Calculated properties

Formula & Symmetry & Functional & Remark & Result \\
\hline
GaTi$_{4}$C$_{2}$ & P6$_{3}$/mmc & r²SCAN & - & volume of the unit cell (Z = 2) 188.0 Å³ \\
Al$_{2}$B$_{2}$N$_{3}$P & P3m1 & PBE+D3(BJ) & - & unit cell volume 77.84 Å³; number of formula units Z 1 \\
γ-InSe & R3m & r2SCAN+D3(BJ) & - & volume of the conventional unit cell (hexagonal axes) 354.7 Å³; number of formula units Z 6 \\
CdZnZrY & I4/mmm & GGA-PBEsol & - & unit cell volume 341.6 Å³; number of formula units Z 4 \\
TlBi2Cl7 & P-1 & HSEsol & - & cell volume V 584.6 Å³; number of atoms in the cell 20 \\
RuTa$_{2}$CsTe$_{3}$ & P2$_{1}$/m & vdW-DF3-opt2 & - & unit cell volume (Z = 4) 819.3 Å³ \\
CuZr$_{2}$Si & P2$_{1}$/c & r²SCAN & - & unit cell volume (32 atoms) 561.9 Å³ \\
Pd$_{3}$TeSe$_{5}$ & P3m1 & r2SCAN+D3(BJ) & - & volume of the conventional unit cell (Z = 1) 183.7 Å³ \\
TaRh2 & Cmmm & optB88-vdW & - & unit cell volume 183.2 Å³; number of formula units Z 4 \\
Al$_{4}$Mn & Cmcm & r²SCAN & - & cell volume (60 atoms) 885.6 Å³ \\
Mo$_{5}$Zr & Cmmm & PET-OMAD-S (machine-learned potential) & - & volume of the conventional unit cell (Z = 2) 192.7 Å³ \\
NaMnTiTe₄ & Pm & r²SCAN & - & volume of the conventional unit cell (7 atoms) 212.4 Å³; volume per atom 30.34 Å³ \\
SnSrSeO$_{6}$ & P312 & PBE0-1/3 & - & volume of the conventional unit cell (Z = 1) 121.1 Å³ \\
AlTiZr$_{2}$ & Fm-3m & EAM (force field) & - & cell volume V 328.0 Å³; number of atoms in the cell 16 \\
Al$_{2}$Ir$_{3}$Mg & Cmmm & r²SCAN & - & unit cell volume (12 atoms) 164.6 Å³; volume per atom 13.72 Å³ \\
AlPbLiP$_{2}$ & Pmmm & PET-OMAD-S (machine-learned potential) & doubtful: it relaxed to a cell whose proportions differ from the given one's by over 8% & unit cell volume (5 atoms) 118.1 Å³ \\
TlCa$_{2}$IO$_{6}$ & R3 & SevenNet-0 (machine-learned potential) & - & volume of the unit cell (hexagonal axes) 478.2 Å³; number of atoms in the cell 30 \\
Zr2Co2Al & P4/mbm & GGA-PBEsol & - & volume of the unit cell 155.8 Å³; number of formula units Z 2 \\
YNi4Sn & Cmmm & rVV10 & - & unit-cell volume (12 atoms) 188.3 Å³ \\
CaTlSeBr & R3m & r2SCAN+rVV10 & - & volume of the unit cell (hexagonal axes) 370.1 Å³; number of atoms in the cell 12 \\
TaMoSiC3 & P3m1 & TM & - & conventional cell volume 73.51 Å³; number of atoms in the cell 6; volume per atom 12.25 Å³ \\
η2-AlCu & C2/m & r²SCAN & - & unit cell volume (20 atoms) 284.6 Å³ \\
Al$_{5}$CoTi$_{2}$ & C2/m & r²SCAN & - & unit cell volume (Z = 2) 238.8 Å³ \\
NbScSi$_{2}$ & Pmc2$_{1}$ & MACE-MPA-0 (machine-learned potential) & - & volume of the conventional unit cell 130.7 Å³; number of atoms in the cell 8 \\